compound; symmetry; system; theory; remark; result
Au1 Co1 Rh2 Sc4; No. 166; -; r2SCAN; -; DOS at E_F 0.55 per eV per atom
SnB4O7; Pmn21; at 600 K; r2SCAN; -; "median heat-carrier MFP 2.4 nm; median phonon group velocity (heat-carrying modes) 2.7 km s⁻¹; median lifetime of heat-carrying phonons 0.88 ps"
Li2BaP2O7; C2/c; -; r2SCAN; -; "Ba-site V_zz -10.5 ×10²¹ V/m²; EFG asymmetry parameter η at the Ba site 0.61; size of the Ba NMR quadrupolar coupling C_Q 60.0 MHz; highest ν_NQR(Ba) 31.8 MHz"
a-SiN1.333; -; boron interstitial; HSE06; "this method missed its lab check in oxides; a learned potential made the glass; only 2 of 6 sites gave a value"; standard deviation of the vertical +3 → +2 trap level above the valence band edge, taken over sites 0.09 eV
La11Co5In; C2/m; -; r2SCAN; -; "In-site V_zz 3.27 ×10²¹ V/m²; EFG asymmetry parameter η at the In site 0.63; size of the In NMR quadrupolar coupling C_Q 61.0 MHz; highest ν_NQR(In) 9.84 MHz"
Fe1 Li4 O6 Sb1; No. 5; -; r2SCAN+U; -; "root-mean-square displacement of Li along one axis at 0 K 0.093 Å; root-mean-square displacement of Fe along one axis at 0 K 0.039 Å; root-mean-square displacement of Sb along one axis at 0 K 0.030 Å; root-mean-square displacement of O along one axis at 0 K 0.054 Å"
Hg1 Mg2 O3; No. 187; -; MACE-MPA-0 (machine-learned potential); -; "Hill shear modulus 17.25 GPa; Hill-averaged Young's modulus 48.76 GPa; C11 114.3 GPa; C12 106.7 GPa; C13 71.30 GPa; C33 123.2 GPa"
Ba2 Sn2 Zn1; No. 12; -; r2SCAN; -; "real part of the relative permittivity at 633 nm 10; imaginary dielectric function ε_2(633 nm) 25"
CsPb2HgBr8; P-1; -; r2SCAN+rVV10; -; transport spin polarization P_t -2 %
Hf5 N4; No. 166; -; r2SCAN; -; "Hf-5d N(E_F) per eV per Hf atom 0.66; N-2p N(E_F) per eV per N atom 0.12"
As1 Bi2 S2; No. 12; -; HSE06+SOC; -; "intrinsic thermopower at 300 K 17 μV K⁻¹; intrinsic thermopower at 600 K -12 μV K⁻¹; intrinsic thermopower at 900 K -31 μV K⁻¹"
Bi1 In1 Te2; No. 160; -; MN15-L; doubtful; hole effective mass (harmonic mean over directions) 0.299 mₑ
AlP/MgS interface, strained to AlP0.875Sb0.125 (110); -; -; HSE06+SOC; this method failed a lab check: barrier for electrons; E_c(MgS) - E_c(AlP) 0.504 eV
thallium dilead pentabromide; No. 140; -; r2SCAN+rVV10 shifted to the HSE06 gap; -; "direct optical absorption onset E_onset at 1 μm⁻¹ 3.77 eV; theoretical absorption onset relative to the band gap 0.05 eV; direct optical absorption onset E_onset at 10 μm⁻¹ 3.98 eV; α_direct at λ = 589 nm 0.00 per μm; η_max of an ideal 0.5 μm thick solar cell (direct transitions only) 0.3 %"
Ca1 Mn3 O13 P3; No. 11; -; r2SCAN+U; -; "average Bader volume per Ca atom 12.2 Å3; average Bader volume per Mn atom 8.4 Å3; average Bader volume per P atom 2.8 Å3; average Bader volume per O atom 14.4 Å3"
dolomite-type SrSn(BO3)2; -; at 600 K; r2SCAN; -; "lattice thermal conductivity 3.8 W/m·K; lattice thermal conductivity κ_pure of isotopically pure material 3.8 W/m·K; lattice thermal conductivity of a polycrystal with 100 nm grains 3.0 W/m·K; phonon thermal diffusivity D_ph 1.3 mm²/s; isochoric heat capacity per unit volume 2.95 MJ/(m³ K); heat-capacity-weighted phonon–phonon linewidth in per cent of frequency 3.0"